{"compound": "gadolinium titanium niobate (GdTiNbO6)", "space_group": "P2_1/c", "method": "r²SCAN+U", "unit-cell volume (Z = 4) [Å³]": 431.6}
{"compound": "Rh2Sb", "space_group": "P63/mmc", "method": "LDA", "unit-cell volume (Z = 2) [Å³]": 103.0}
{"compound": "Cd1 Mg1 O2", "space_group": "R-3m", "method": "r²SCAN", "unit-cell volume (hexagonal axes) [Å³]": 134.1, "number of formula units Z": 3}
{"compound": "Cl6 Cs1 Ga1 Pb1", "space_group": "P312", "method": "MS-B86bl", "unit-cell volume [Å³]": 343.5, "number of atoms in the cell": 9}
{"compound": "Cu2 Pt3 Ti1", "space_group": "P2/m", "method": "PBEsol", "unit-cell volume [Å³]": 82.45, "number of formula units Z": 1}
{"compound": "Pb2 S1 Sn1 Te2", "space_group": "C2/m", "method": "MACE-MPA-0 (machine-learned potential)", "unit-cell volume (Z = 4) [Å³]": 765.6, "volume per atom [Å³]": 31.90}
{"compound": "Fe2 Ni1 Pd1 Te8", "space_group": "C2/m", "method": "MACE-MPA-0 (machine-learned potential)", "unit-cell volume [Å³]": 593.9, "number of formula units Z": 2, "volume per atom [Å³]": 24.75}
{"compound": "arsenopyrite-type FeSbS", "method": "PBEsol", "unit-cell volume (12 atoms) [Å³]": 191.8}
{"compound": "Co4 Cu1 Ti3", "space_group": "R-3m", "method": "r²SCAN", "unit-cell volume (hexagonal axes) [Å³]": 300.0, "number of atoms in the cell": 24}
{"compound": "Ru1 Si2", "space_group": "Fm-3m", "method": "rSCAN", "unit-cell volume (Z = 4) [Å³]": 179.8}
{"compound": "C5 Nb1 Ta2 Ti2", "space_group": "Imm2", "method": "PET-OMAD-S (machine-learned potential)", "unit-cell volume [Å³]": 211.1, "number of formula units Z": 2, "volume per atom [Å³]": 10.56}
{"compound": "Hg2 Pb1 S4 Zn1", "space_group": "R3m", "method": "PBEsol", "unit-cell volume (hexagonal axes) [Å³]": 613.5, "number of atoms in the cell": 24, "volume per atom [Å³]": 25.56}
{"compound": "Ga3 Y5", "space_group": "P6_3/mcm", "method": "r²SCAN", "unit-cell volume (16 atoms) [Å³]": 422.3}
{"compound": "Al1 As3 Ga4 N2", "space_group": "C2", "method": "r²SCAN", "unit-cell volume (Z = 2) [Å³]": 343.4}
{"compound": "In3 Pd2 Pt1", "space_group": "P-3m1", "method": "PBEsol", "unit-cell volume [Å³]": 103.5, "number of formula units Z": 1, "volume per atom [Å³]": 17.25}
{"compound": "Al5 Cu1 Hf2", "space_group": "P4/mmm", "method": "r²SCAN", "unit-cell volume (Z = 1) [Å³]": 129.8, "volume per atom [Å³]": 16.22}
{"compound": "layered lithium nickelate", "space_group": "R-3m", "method": "PBEsol", "unit-cell volume (hexagonal axes) [Å³]": 98.95, "number of formula units Z": 3}
{"compound": "Al1 Hf1 Pd1", "space_group": "Pnma", "method": "r²SCAN", "unit-cell volume [Å³]": 208.1, "number of atoms in the cell": 12}
{"compound": "Ag1 Ca3 Mg2", "space_group": "P4/mmm", "method": "MACE-MPA-0 (machine-learned potential)", "unit-cell volume [Å³]": 176.0, "number of formula units Z": 1, "volume per atom [Å³]": 29.33}
{"compound": "Co3CuAg2Sn2", "space_group": "Pmm2", "method": "PBEsol", "unit-cell volume [Å³]": 115.9, "number of formula units Z": 1}
{"compound": "PtTe", "space_group": "P42/mmc", "method": "PBEsol", "unit-cell volume [Å³]": 104.6, "number of formula units Z": 2, "volume per atom [Å³]": 26.15}
{"compound": "SnNI", "space_group": "P4/nmm", "method": "LDA+U", "unit-cell volume (6 atoms) [Å³]": 128.8, "volume per atom [Å³]": 21.47}
{"compound": "Cu2 Pt1", "space_group": "I4_1/amd", "method": "PBEsol", "unit-cell volume [Å³]": 303.6, "number of formula units Z": 8}
{"compound": "In2 N5 Sc2 Y1", "space_group": "Imm2", "method": "r²SCAN", "unit-cell volume (20 atoms) [Å³]": 250.8}
{"compound": "delta′-NbN", "space_group": "P63/mmc", "method": "r²SCAN", "unit-cell volume (4 atoms) [Å³]": 42.61}
{"compound": "VWP2", "space_group": "P-3m1", "method": "SOGGA", "unit-cell volume (Z = 1) [Å³]": 53.57}
{"compound": "triniobium tin (Nb3Sn)", "space_group": "Pm-3m", "method": "SCAN", "unit-cell volume [Å³]": 75.22, "number of atoms in the cell": 4}
{"compound": "Ge3 N8 Si3", "space_group": "Cc", "method": "PBEsol", "unit-cell volume [Å³]": 641.3, "number of formula units Z": 4}
{"compound": "Zr2GaN", "space_group": "P63/mmc", "method": "r²SCAN", "unit-cell volume [Å³]": 128.9, "number of formula units Z": 2, "volume per atom [Å³]": 16.11}
{"compound": "Fe2 O9 Ru1 Sr3", "space_group": "P4/mmm", "method": "SevenNet-l3i5 (machine-learned potential)", "unit-cell volume (15 atoms) [Å³]": 184.4, "volume per atom [Å³]": 12.29}
{"compound": "F6 Fe1 O1 V1", "space_group": "P2_1", "method": "r²SCAN+rVV10", "unit-cell volume [Å³]": 243.7, "number of atoms in the cell": 18, "volume per atom [Å³]": 13.54}
{"compound": "Fe1 K4 Te3", "space_group": "P2_1/m", "method": "HSE06", "unit-cell volume (16 atoms) [Å³]": 666.2}